Simulation summary

Mn3Pd7 (space group C2/m) was studied in r²SCAN (remark: metallic, and in good metals electrons carry most of the heat), where its bulk-to-shear modulus ratio equals 2.69, its longitudinal sound velocity vL equals 4.80 km s⁻¹, its transverse speed of sound equals 2.39 km s⁻¹, its Debye velocity equals 2.69 km s⁻¹, its Debye temperature equals 325 K and its minimal lattice thermal conductivity (k_min) equals 0.88 W m⁻¹ K⁻¹.
In the lab, BN (P63mc) shows a longitudinal speed of sound of 16000 m/s (wurtzite, orientational average, inelastic X-ray scattering), a transverse speed of sound of 11450 m/s (wurtzite, orientational average, inelastic X-ray scattering) and a Debye temperature of 1460 K (w-BN (wurtzite)). Within r²SCAN, w-BN is found to have a bulk-to-shear modulus ratio of 0.97, a longitudinal sound velocity vL of 16.3 km s⁻¹, a transverse speed of sound of 10.8 km s⁻¹, a Debye velocity of 11.8 km s⁻¹, a Debye temperature of 1942 K and a minimal lattice thermal conductivity (k_min) of 6.5 W m⁻¹ K⁻¹.
monoclinic Ca2YScS4 (space group #10) was studied in r²SCAN (remark: metallic, and in good metals electrons carry most of the heat), where its bulk-to-shear modulus ratio equals 1.47, its longitudinal sound velocity vL equals 6.70 km s⁻¹, its transverse speed of sound equals 4.00 km s⁻¹, its Debye velocity equals 4.43 km s⁻¹, its Debye temperature equals 478 K and its minimal lattice thermal conductivity (k_min) equals 1.1 W m⁻¹ K⁻¹.
Within r²SCAN, orthorhombic CsPdH2 (space group #63) (remark: metallic, and in good metals electrons carry most of the heat) is found to have a bulk-to-shear modulus ratio of 3.24, a longitudinal sound velocity vL of 2.57 km s⁻¹, a transverse speed of sound of 1.20 km s⁻¹, a Debye velocity of 1.35 km s⁻¹, a Debye temperature of 143 K and a minimal lattice thermal conductivity (k_min) of 0.35 W m⁻¹ K⁻¹.
Within r2SCAN+rVV10, AgCuCdSiTe4 (space group I-4) is found to have a bulk-to-shear modulus ratio of 2.81, a longitudinal sound velocity vL of 3.63 km s⁻¹, a transverse speed of sound of 1.78 km s⁻¹, a Debye velocity of 2.00 km s⁻¹, a Debye temperature of 193 K and a minimal lattice thermal conductivity (k_min) of 0.42 W m⁻¹ K⁻¹.
Within r²SCAN, YMnSi2 (space group P21/m) (remark: metallic, and in good metals electrons carry most of the heat) is found to have a bulk-to-shear modulus ratio of 1.43, a longitudinal sound velocity vL of 6.32 km s⁻¹, a transverse speed of sound of 3.80 km s⁻¹, a Debye velocity of 4.20 km s⁻¹, a Debye temperature of 483 K and a minimal lattice thermal conductivity (k_min) of 1.2 W m⁻¹ K⁻¹.
Within r²SCAN, cubic AuIn7 (space group #225) (remark: metallic, and in good metals electrons carry most of the heat) is found to have a bulk-to-shear modulus ratio of 10.5, a longitudinal sound velocity vL of 2.51 km s⁻¹, a transverse speed of sound of 0.73 km s⁻¹, a Debye velocity of 0.83 km s⁻¹, a Debye temperature of 85 K and a minimal lattice thermal conductivity (k_min) of 0.26 W m⁻¹ K⁻¹.
Within r2SCAN+rVV10, orthorhombic YbGa2Se4 (space group #66) is found to have a bulk-to-shear modulus ratio of 1.72, a longitudinal sound velocity vL of 3.52 km s⁻¹, a transverse speed of sound of 2.01 km s⁻¹, a Debye velocity of 2.24 km s⁻¹, a Debye temperature of 230 K and a minimal lattice thermal conductivity (k_min) of 0.50 W m⁻¹ K⁻¹.
Within r2SCAN+rVV10, triclinic Hg2ReO5 (space group #2) is found to have a bulk-to-shear modulus ratio of 3.13, a longitudinal sound velocity vL of 2.46 km s⁻¹, a transverse speed of sound of 1.16 km s⁻¹, a Debye velocity of 1.31 km s⁻¹, a Debye temperature of 151 K and a minimal lattice thermal conductivity (k_min) of 0.40 W m⁻¹ K⁻¹.
tetragonal ordered Ta3W0.5Mo0.5 (space group #139) was studied in r²SCAN (remark: metallic, and in good metals electrons carry most of the heat), where its bulk-to-shear modulus ratio equals 3.99, its longitudinal sound velocity vL equals 4.25 km s⁻¹, its transverse speed of sound equals 1.84 km s⁻¹, its Debye velocity equals 2.08 km s⁻¹, its Debye temperature equals 239 K and its minimal lattice thermal conductivity (k_min) equals 0.66 W m⁻¹ K⁻¹.
Within r²SCAN, orthorhombic Ca3PbH2 (space group #63) is found to have a bulk-to-shear modulus ratio of 1.38, a longitudinal sound velocity vL of 4.20 km s⁻¹, a transverse speed of sound of 2.55 km s⁻¹, a Debye velocity of 2.82 km s⁻¹, a Debye temperature of 298 K and a minimal lattice thermal conductivity (k_min) of 0.65 W m⁻¹ K⁻¹.
Y2IrGe (space group P21/m) was studied in r²SCAN (remark: metallic, and in good metals electrons carry most of the heat), where its bulk-to-shear modulus ratio equals 3.13, its longitudinal sound velocity vL equals 4.08 km s⁻¹, its transverse speed of sound equals 1.93 km s⁻¹, its Debye velocity equals 2.17 km s⁻¹, its Debye temperature equals 229 K and its minimal lattice thermal conductivity (k_min) equals 0.56 W m⁻¹ K⁻¹.
trigonal ordered Rb0.5K1.5NaAs (space group #156) was studied in r2SCAN+rVV10, where its bulk-to-shear modulus ratio equals 1.58, its longitudinal sound velocity vL equals 3.61 km s⁻¹, its transverse speed of sound equals 2.11 km s⁻¹, its Debye velocity equals 2.34 km s⁻¹, its Debye temperature equals 218 K and its minimal lattice thermal conductivity (k_min) equals 0.43 W m⁻¹ K⁻¹.
Within r²SCAN, orthorhombic Y3BiO7 (space group #63) is found to have a bulk-to-shear modulus ratio of 1.90, a longitudinal sound velocity vL of 6.46 km s⁻¹, a transverse speed of sound of 3.59 km s⁻¹, a Debye velocity of 4.00 km s⁻¹, a Debye temperature of 497 K and a minimal lattice thermal conductivity (k_min) of 1.3 W m⁻¹ K⁻¹.
Within r²SCAN, tetragonal ScZr2AuN (space group #123) (remark: metallic, and in good metals electrons carry most of the heat) is found to have a bulk-to-shear modulus ratio of 1.61, a longitudinal sound velocity vL of 5.86 km s⁻¹, a transverse speed of sound of 3.42 km s⁻¹, a Debye velocity of 3.79 km s⁻¹, a Debye temperature of 437 K and a minimal lattice thermal conductivity (k_min) of 1.1 W m⁻¹ K⁻¹.
Within r²SCAN, monoclinic Ba2Pd6ZnGe (space group #12) (remark: metallic, and in good metals electrons carry most of the heat) is found to have a bulk-to-shear modulus ratio of 2.74, a longitudinal sound velocity vL of 3.76 km s⁻¹, a transverse speed of sound of 1.86 km s⁻¹, a Debye velocity of 2.09 km s⁻¹, a Debye temperature of 223 K and a minimal lattice thermal conductivity (k_min) of 0.54 W m⁻¹ K⁻¹.
Within r²SCAN, Na2ZnB6O11 (space group C2/c) is found to have a bulk-to-shear modulus ratio of 3.13, a longitudinal sound velocity vL of 5.59 km s⁻¹, a transverse speed of sound of 2.64 km s⁻¹, a Debye velocity of 2.98 km s⁻¹, a Debye temperature of 405 K and a minimal lattice thermal conductivity (k_min) of 1.3 W m⁻¹ K⁻¹.
trigonal PdZrF6 (space group #163) was studied in r²SCAN, where its bulk-to-shear modulus ratio equals 1.57, its longitudinal sound velocity vL equals 3.68 km s⁻¹, its transverse speed of sound equals 2.16 km s⁻¹, its Debye velocity equals 2.39 km s⁻¹, its Debye temperature equals 292 K and its minimal lattice thermal conductivity (k_min) equals 0.75 W m⁻¹ K⁻¹.
Within r²SCAN, tetragonal Sc4NiRu (space group #123) (remark: metallic, and in good metals electrons carry most of the heat) is found to have a bulk-to-shear modulus ratio of 1.89, a longitudinal sound velocity vL of 5.38 km s⁻¹, a transverse speed of sound of 3.00 km s⁻¹, a Debye velocity of 3.34 km s⁻¹, a Debye temperature of 368 K and a minimal lattice thermal conductivity (k_min) of 0.87 W m⁻¹ K⁻¹.
orthorhombic Hf3Ni4Ge4 (space group #71) was studied in r²SCAN (remark: metallic, and in good metals electrons carry most of the heat), where its bulk-to-shear modulus ratio equals 1.79, its longitudinal sound velocity vL equals 5.27 km s⁻¹, its transverse speed of sound equals 2.98 km s⁻¹, its Debye velocity equals 3.31 km s⁻¹, its Debye temperature equals 403 K and its minimal lattice thermal conductivity (k_min) equals 1.0 W m⁻¹ K⁻¹.
Within r²SCAN, cubic SmN (space group #225) is found to have a bulk-to-shear modulus ratio of 1.39, a longitudinal sound velocity vL of 6.05 km s⁻¹, a transverse speed of sound of 3.67 km s⁻¹, a Debye velocity of 4.05 km s⁻¹, a Debye temperature of 477 K and a minimal lattice thermal conductivity (k_min) of 1.2 W m⁻¹ K⁻¹.
Within r²SCAN, tetragonal ZrIr2 (space group #141) (remark: metallic, and in good metals electrons carry most of the heat) is found to have a bulk-to-shear modulus ratio of 2.08, a longitudinal sound velocity vL of 5.03 km s⁻¹, a transverse speed of sound of 2.72 km s⁻¹, a Debye velocity of 3.04 km s⁻¹, a Debye temperature of 357 K and a minimal lattice thermal conductivity (k_min) of 0.91 W m⁻¹ K⁻¹.
CoNi2Al3 (space group P4/mmm) was studied in r²SCAN (remark: metallic, and in good metals electrons carry most of the heat), where its bulk-to-shear modulus ratio equals 1.79, its longitudinal sound velocity vL equals 7.12 km s⁻¹, its transverse speed of sound equals 4.03 km s⁻¹, its Debye velocity equals 4.48 km s⁻¹, its Debye temperature equals 588 K and its minimal lattice thermal conductivity (k_min) equals 1.6 W m⁻¹ K⁻¹.
Within r²SCAN, triclinic KC2O2N5 (space group #2) is found to have a bulk-to-shear modulus ratio of 2.16, a longitudinal sound velocity vL of 3.66 km s⁻¹, a transverse speed of sound of 1.96 km s⁻¹, a Debye velocity of 2.19 km s⁻¹, a Debye temperature of 277 K and a minimal lattice thermal conductivity (k_min) of 0.76 W m⁻¹ K⁻¹.